First-principles data

formula; space group; theory; computed direct gap Eg,dir [eV]
sodium silver chloride Na2AgCl3; Immm; r2SCAN+D4; 3.566